Calculated properties

Q: What does r2SCAN meta-GGA give for YFe$_{4}$Ge$_{2}$ in #136?
A: The unit-cell volume is 212.7 Å³ and the number of formula units Z is 2.

Q: What does DFT (PBE) give for InAl$_{3}$NAs$_{3}$ in #25?
A: The unit-cell volume (8 atoms) is 169.0 Å³ and the volume per atom is 21.12 Å³.

Task: estimate the DFT (PBEsol) result for In$_{3}$AlP$_{4}$ in #160.
Answer: unit-cell volume (hexagonal axes, 24 atoms) 578.0 Å³

Q: What does SevenNet-0 (machine-learned potential) give for MgHgZnTe$_{3}$ in #6?
A: The unit-cell volume is 402.6 Å³ and the number of atoms in the cell is 12.